First-principles data

## chromium(II) chloride (space group Pnnm)
revTPSS results
cell volume (Z = 2): 141.1 Å³
volume per atom: 23.51 Å³

## silver ruthenium chloride Ag3RuCl6 (space group P2_1/c)
r²SCAN+rVV10 results
cell volume V: 415.6 Å³
number of formula units Z: 2

## intermetallic CaCu (space group Cmcm)
HSE06 hybrid DFT results
unit cell volume: 197.9 Å³
number of atoms in the cell: 8

## intermetallic FeMo (space group Pm-3m)
vdW-DF-cx results
cell volume V: 26.26 Å³
number of atoms in the cell: 2

## scandium copper silicide Sc2CuSi (space group P2_1/m)
r2SCAN meta-GGA results
volume of the unit cell (8 atoms): 144.3 Å³

## intermetallic CrPt2Cd (space group P4/mmm)
MACE-MPA-0 (machine-learned potential) results
unit-cell volume: 64.10 Å³
number of atoms in the cell: 4
volume per atom: 16.03 Å³

## chalcopyrite silver aluminum selenide
HSE06 hybrid DFT results
volume of the unit cell: 395.8 Å³
number of formula units Z: 4

## barium iron tantalate (space group Fm-3m)
r²SCAN+U results
cell volume V: 535.2 Å³
number of formula units Z: 4

## Cs2SiP2 (space group Ibam)
DFT (PBE) results
cell volume (Z = 4): 686.8 Å³

## barium gold arsenide BaAuAs (space group P6_3/mmc)
r2SCAN meta-GGA results
volume of the conventional unit cell: 165.3 Å³
number of formula units Z: 2

## CsCl-type RuSi (space group Pm-3m)
revTPSS results
volume of the conventional unit cell (2 atoms): 24.69 Å³

## ordered Ti0.5Zr0.5C (space group P4/mmm)
MACE-MPA-0 (machine-learned potential) results
unit-cell volume: 47.68 Å³
number of atoms in the cell: 4
volume per atom: 11.92 Å³

## intermetallic BaPd5 (space group P6/mmm)
DFT (PBEsol) results
volume of the conventional unit cell (6 atoms): 112.1 Å³

## Bi3AsTe3 (space group P2_1/m)
r²SCAN+rVV10 results
unit-cell volume (Z = 2): 467.9 Å³
volume per atom: 33.42 Å³

## intermetallic Pt9Al2Ga (space group P-3m1)
HSE06 hybrid DFT results
unit cell volume: 176.0 Å³
number of atoms in the cell: 12
volume per atom: 14.67 Å³

## Ruddlesden-Popper Ba2ZrO4 (space group I4/mmm)
rigid-ion Morse (force field) results
unit-cell volume (14 atoms): 238.5 Å³
volume per atom: 17.04 Å³

## InGaSeTe (space group R3m)
PET-OMat-S+D3(BJ) (machine-learned potential) results
volume of the unit cell (hexagonal axes): 353.3 Å³
number of formula units Z: 3

## zirconium titanium nitride ZrTiN2 (space group P4/mmm)
DFT (PBEsol) results
cell volume: 42.83 Å³
number of formula units Z: 1

## SbTeSe4 (space group P2/m)
rev-vdW-DF2 results
volume of the unit cell: 161.3 Å³
number of atoms in the cell: 6
volume per atom: 26.88 Å³

## NaScTe2 (space group P-3m1)
r2SCAN meta-GGA results
volume of the unit cell: 448.6 Å³
number of atoms in the cell: 16
volume per atom: 28.04 Å³

## intermetallic GdY5 (space group Pm)
DFT (PBEsol) results
cell volume (6 atoms): 187.4 Å³

## magnesium beryllium telluride Mg2BeTe3 (space group Cc)
HSEsol+SOC results
cell volume: 693.1 Å³
number of formula units Z: 4

## eta-AuSn4 (space group Ccce)
SevenNet-0 (machine-learned potential) results
volume of the unit cell (Z = 4): 529.8 Å³
volume per atom: 26.49 Å³

## magnesium scandium indium nitride MgSc2InN (space group P4/mmm)
rev-vdW-DF2 results
unit cell volume (5 atoms): 85.59 Å³
volume per atom: 17.12 Å³

## intermetallic V2Ir3Sn (space group P4/mmm)
MACE-MPA-0 (machine-learned potential) results
unit cell volume: 90.56 Å³
number of formula units Z: 1

## Hf3VS4Se4 (space group Pm)
r²SCAN+D3(BJ) results
cell volume (Z = 1): 268.3 Å³
volume per atom: 22.36 Å³

## intermetallic WNi2Al (space group P6_3/mmc)
OFR2 results
volume of the conventional unit cell (8 atoms): 101.6 Å³

## strontium yttrium silver fluoride Sr2YAgF8 (space group I4/mmm)
r2SCAN meta-GGA results
volume of the conventional unit cell (Z = 2): 364.9 Å³

## tin molybdenum sulfide SnMoS4 (space group P3m1)
rev-vdW-DF2 results
volume of the conventional unit cell (6 atoms): 122.4 Å³

## FeIr5 (space group P4/mmm)
r2SCAN meta-GGA results
cell volume V: 83.22 Å³
number of atoms in the cell: 6

## zinc selenide (space group P4_2/mnm)
Stillinger-Weber (force field) results
conventional cell volume (8 atoms): 201.5 Å³

## intermetallic Ir2CoAl4 (space group P4/mmm)
r2SCAN meta-GGA results
unit-cell volume (7 atoms): 100.5 Å³
volume per atom: 14.36 Å³